DFT results

Calculations on PtTi2Zn2 in I4/mmm with r2SCAN yield a reflectance (450 nm) of 46 %, a reflectance (550 nm) of 52 %, a reflectance (633 nm) of 53 % and a reflectance (650 nm) of 54 %. Calculations on AgCa2Cu3P4 in P-4m2 with r2SCAN yield a reflectance (450 nm) of 36 %, a reflectance (550 nm) of 33 %, a reflectance (633 nm) of 36 % and a reflectance (650 nm) of 39 %. Calculations on Ga2MgZn in Cmcm with r2SCAN yield a reflectance (450 nm) of 79 %, a reflectance (550 nm) of 76 %, a reflectance (633 nm) of 73 % and a reflectance (650 nm) of 72 %. With r2SCAN, we obtain for Cr4TiW in F-43m a reflectance (450 nm) of 60 %, a reflectance (550 nm) of 66 %, a reflectance (633 nm) of 66 % and a reflectance (650 nm) of 66 %. Calculations on Au8Ge2Zn in C2/m with r2SCAN yield a reflectance (450 nm) of 65 %, a reflectance (550 nm) of 71 %, a reflectance (633 nm) of 75 % and a reflectance (650 nm) of 75 %. With r2SCAN, we obtain for MgPt4Sc2Y in R-3m a reflectance (450 nm) of 43 %, a reflectance (550 nm) of 57 %, a reflectance (633 nm) of 62 % and a reflectance (650 nm) of 64 %. Calculations on Mn2CoPd in P4/mmm with r2SCAN yield a reflectance (450 nm) of 47 %, a reflectance (550 nm) of 44 %, a reflectance (633 nm) of 48 % and a reflectance (650 nm) of 49 %. Calculations on Sr2MgPd3As4 in P-4m2 with r2SCAN yield a reflectance (450 nm) of 27 %, a reflectance (550 nm) of 28 %, a reflectance (633 nm) of 47 % and a reflectance (650 nm) of 50 %. With r2SCAN, we obtain for CaCuGaMg in C2/m a reflectance (450 nm) of 58 %, a reflectance (550 nm) of 63 %, a reflectance (633 nm) of 66 % and a reflectance (650 nm) of 67 %. With r2SCAN, we obtain for Ag8CuIn2 in C2/m a reflectance (450 nm) of 67 %, a reflectance (550 nm) of 75 %, a reflectance (633 nm) of 79 % and a reflectance (650 nm) of 81 %. With r2SCAN, we obtain for Y3RhIn3Ge2 in P-62m a reflectance (450 nm) of 55 %, a reflectance (550 nm) of 48 %, a reflectance (633 nm) of 51 % and a reflectance (650 nm) of 50 %. Calculations on Al3Ba5In2Sn in P-6m2 with r2SCAN yield a reflectance (450 nm) of 48 %, a reflectance (550 nm) of 47 %, a reflectance (633 nm) of 50 % and a reflectance (650 nm) of 50 %.